{"compound": "SiC", "space_group": "P3m1, No. 156", "method": "DFT-PBE", "volume of the unit cell [Å³]": 105.0, "number of formula units Z": 5}
{"compound": "gamma-Sn3N4", "method": "DFT-PBE", "volume of the unit cell [Å³]": 764.0, "number of atoms in the cell": 56}
{"compound": "Cu3InC", "space_group": "Pm-3m", "method": "vdW-DF3-opt2", "volume of the unit cell (Z = 1) [Å³]": 64.31, "volume per atom [Å³]": 12.86}
{"compound": "intermetallic Li2AgIn", "space_group": "Fm-3m, No. 225", "method": "PET-OMAD-S (machine-learned potential)", "volume of the unit cell (16 atoms) [Å³]": 261.5}
{"compound": "AlNO4", "space_group": "P6_3mc, No. 186", "method": "DFT-PBEsol", "volume of the unit cell [Å³]": 176.4, "number of atoms in the cell": 12}
{"compound": "intermetallic MoPt5", "space_group": "P2/m, No. 10", "method": "DFT-HSE06", "volume of the unit cell (Z = 1) [Å³]": 90.54, "volume per atom [Å³]": 15.09}
{"compound": "intermetallic ScNb2Mn3", "space_group": "P4/mmm, No. 123", "method": "HSE12s", "remark": "doubtful: the run may have ended in a false, metastable or unconverged electronic or spin state", "volume of the unit cell (Z = 1) [Å³]": 96.82}
{"compound": "lanthanum zinc germanide (La4Zn7Ge6)", "space_group": "C2/m, No. 12", "method": "DFT-r2SCAN", "volume of the unit cell (Z = 2) [Å³]": 713.3}
{"compound": "rubidium manganese tin bromide (RbMnSnBr5)", "space_group": "C2/c, No. 15", "method": "r²SCAN+U+rVV10", "volume of the unit cell (Z = 4) [Å³]": 1153, "volume per atom [Å³]": 36.02}
{"compound": "cesium lithium magnesium oxide (CsLiMgO2)", "space_group": "C2/m, No. 12", "method": "DFT-PBEsol", "volume of the unit cell (20 atoms) [Å³]": 299.8}
{"compound": "In3Ga3As2Bi4", "space_group": "Pmm2, No. 25", "method": "PET-OMAD-S (machine-learned potential)", "volume of the unit cell [Å³]": 376.6, "number of formula units Z": 1}
{"compound": "calcium lanthanum gallium antimonide (Ca3LaGaSb4)", "space_group": "P2_1/c, No. 14", "method": "DFT-r2SCAN", "volume of the unit cell (Z = 8) [Å³]": 2256}
{"compound": "gallium aluminum antimonide (Ga3AlSb4)", "space_group": "Pmm2, No. 25", "method": "CHGNet 0.3.0 (machine-learned potential)", "volume of the unit cell [Å³]": 238.7, "number of atoms in the cell": 8}
{"compound": "sodium yttrium indium selenide (NaY2InSe4)", "space_group": "C2/m, No. 12", "method": "r²SCAN+rVV10", "volume of the unit cell (Z = 2) [Å³]": 429.3}
{"compound": "Nb2AsP", "space_group": "Imm2, No. 44", "method": "optB88-vdW", "volume of the unit cell [Å³]": 137.2, "number of formula units Z": 2}
{"compound": "Ca2Y3Te4F2", "space_group": "P-3m1, No. 164", "method": "r²SCAN+rVV10", "volume of the unit cell [Å³]": 277.8, "number of formula units Z": 1}